Computed values

| Formula | Space group | Functional | Result |
|---|---|---|---|
| Zr2RhGa2 | P4/mbm | DFT (r2SCAN) | zirconium electric field gradient (Vzz) -6.20 ×10²¹ V/m²; quadrupole asymmetry parameter for zirconium 0.22; Zr quadrupolar coupling constant CQ (absolute value) 26.4 MHz; highest ν_NQR(Zr) 7.85 MHz; rhodium electric field gradient (Vzz) 3.49 ×10²¹ V/m²; quadrupole asymmetry parameter for rhodium 0.00 |
| C22H42N4NiO6 | P-1 | r2SCAN+rVV10 | nickel electric field gradient (Vzz) 7.73 ×10²¹ V/m²; quadrupole asymmetry parameter for nickel 0.13; Ni quadrupolar coupling constant CQ (absolute value) 30.3 MHz; highest ν_NQR(Ni) 15.2 MHz |
| NaPtTeO6 | P-31c | DFT (r2SCAN) | sodium electric field gradient (Vzz) -0.41 ×10²¹ V/m²; quadrupole asymmetry parameter for sodium 0.01; Na quadrupolar coupling constant CQ (absolute value) 1.03 MHz; highest ν_NQR(Na) 0.514 MHz; tellurium electric field gradient (Vzz) 8.18 ×10²¹ V/m²; quadrupole asymmetry parameter for tellurium 0.01 |
| Rb3Ac3ThSe8 | R-3m | r2SCAN+rVV10 | thorium electric field gradient (Vzz) 11.6 ×10²¹ V/m²; quadrupole asymmetry parameter for thorium 0.00; Th quadrupolar coupling constant CQ (absolute value) 871 MHz; highest ν_NQR(Th) 261 MHz |
| Y2AlCrO6 | P2_1/c | r2SCAN+U | yttrium electric field gradient (Vzz) -7.10 ×10²¹ V/m²; quadrupole asymmetry parameter for yttrium 0.02; aluminum electric field gradient (Vzz) 0.42 ×10²¹ V/m²; quadrupole asymmetry parameter for aluminum 0.75; Al quadrupolar coupling constant CQ (absolute value) 1.48 MHz; highest ν_NQR(Al) 0.409 MHz |
| Mn5Ru | C2/m | DFT (r2SCAN) | ruthenium electric field gradient (Vzz) 1.98 ×10²¹ V/m²; quadrupole asymmetry parameter for ruthenium 0.50; Ru quadrupolar coupling constant CQ (absolute value) 22.0 MHz; highest ν_NQR(Ru) 6.32 MHz |
| Ba2AgAu2 | P4/mbm | DFT (r2SCAN) | barium electric field gradient (Vzz) -5.82 ×10²¹ V/m²; quadrupole asymmetry parameter for barium 0.73; Ba quadrupolar coupling constant CQ (absolute value) 33.2 MHz; highest ν_NQR(Ba) 18.0 MHz; silver electric field gradient (Vzz) 5.15 ×10²¹ V/m²; quadrupole asymmetry parameter for silver 0.00 |
| Rb4CaBr6 | R-3c | r2SCAN+rVV10 | calcium electric field gradient (Vzz) -0.048 ×10²¹ V/m²; quadrupole asymmetry parameter for calcium 0.00; Ca quadrupolar coupling constant CQ (absolute value) 0.047 MHz; highest ν_NQR(Ca) 0.010 MHz; bromine electric field gradient (Vzz) 4.14 ×10²¹ V/m²; quadrupole asymmetry parameter for bromine 0.62 |